Simulation summary

formula, space group, theory, remark, total magnetization per formula unit [μ_B]
WMoGe₂As₂, #8, HSE06, -, 0.00
TiFeIrZn, #216, r²SCAN+rVV10, doubtful; another spin order may be lower, 1.62